Computed values

## Pd2HfTaSe6 (#2)
r2SCAN+rVV10 results
cell volume: 904.8 Å³
number of formula units Z: 4
volume per atom: 22.62 Å³

## Hg6S4SeTe (#156)
MACE-MPA-0 (machine-learned potential) results
cell volume (Z = 1): 352.7 Å³

## manganese bismuth telluride (#166)
r2SCAN+rVV10 results
cell volume (hexagonal axes): 670.9 Å³
number of formula units Z: 3
volume per atom: 31.95 Å³

## TiNbWAl5 (#123)
PBE results
cell volume (Z = 1): 128.9 Å³

## CoPtGa2O6 (#142)
r2SCAN+U results
cell volume: 1701 Å³
number of atoms in the cell: 160

## Ta2CrB2 (P4/mbm)
r2SCAN results
cell volume: 112.8 Å³
number of atoms in the cell: 10
volume per atom: 11.28 Å³

## rhombohedral Cr2S3 (R-3)
r2SCAN+rVV10 results
cell volume (hexagonal axes): 507.9 Å³
number of atoms in the cell: 30
volume per atom: 16.93 Å³

## Na6O(CO3)2 (P-3)
PBE results
cell volume (15 atoms): 204.3 Å³

## La3NbO7 (Cmcm)
PBEsol results
cell volume (Z = 4): 642.4 Å³

## TiAg8 (#139)
HSE12 results
remark: doubtful
cell volume (18 atoms): 321.2 Å³

## Ba2TiNbO6 (P4/mmm)
optB88-vdW results
cell volume (10 atoms): 135.2 Å³

## B2Al2NP3 (#156)
r2SCAN results
cell volume: 107.8 Å³
number of atoms in the cell: 8

## Zn2Ge2SbAs3 (#5)
r2SCAN+rVV10 results
cell volume (16 atoms): 378.1 Å³

## tungsten dinitride (#224)
r2SCAN results
cell volume: 79.62 Å³
number of atoms in the cell: 6

## Al2W3N6 (#63)
r2SCAN results
cell volume: 462.0 Å³
number of atoms in the cell: 44
volume per atom: 10.50 Å³

## InAlP2 (#26)
PBEsol results
cell volume: 181.5 Å³
number of atoms in the cell: 8

## KAg2TlSe2 (#164)
GAM results
cell volume: 183.4 Å³
number of formula units Z: 1

## Na3Li(SO4)2·6H2O (R3c)
r2SCAN+D3 results
cell volume (hexagonal axes, Z = 6): 1784 Å³
volume per atom: 9.290 Å³

## ScFeC2 (#129)
r2SCAN results
cell volume: 82.96 Å³
number of atoms in the cell: 8
volume per atom: 10.37 Å³

## lanthanum oxyiodide (#129)
optB86b-vdW results
cell volume (Z = 2): 156.2 Å³

## CaIn2Te2I2 (#156)
r2SCAN+rVV10 results
cell volume: 264.0 Å³
number of atoms in the cell: 7
volume per atom: 37.71 Å³

## NdRu2CP (Cmcm)
PBEsol results
cell volume: 293.3 Å³
number of atoms in the cell: 20

## HfMoAs4 (Cm)
r2SCAN+rVV10 results
cell volume (Z = 2): 217.9 Å³
volume per atom: 18.16 Å³

## RbBrF2 (#166)
r2SCAN results
cell volume (hexagonal axes): 324.2 Å³
number of formula units Z: 3
volume per atom: 27.02 Å³

## Ag2I3 (#167)
PBEsol results
cell volume (hexagonal axes, Z = 6): 911.4 Å³

## TlPuTeO6 (C2/m)
r2SCAN results
cell volume: 613.1 Å³
number of atoms in the cell: 36

## β-nickel monoaluminide
r2SCAN results
cell volume: 23.44 Å³
number of atoms in the cell: 2

## WMoN2 (#194)
PBE results
cell volume: 81.30 Å³
number of formula units Z: 2
volume per atom: 10.16 Å³

## In4Al4SbAs7 (P2221)
r2SCAN+rVV10 results
cell volume: 830.4 Å³
number of atoms in the cell: 32

## D022-TiGa3 (I4/mmm)
PBE results
cell volume: 127.2 Å³
number of atoms in the cell: 8

## CsKRb2Mg4Sb4 (#107)
PBEsol results
cell volume (24 atoms): 801.0 Å³

## Cd4ZnSe5 (#119)
PET-OMat-S+D3(BJ) (machine-learned potential) results
cell volume (20 atoms): 548.2 Å³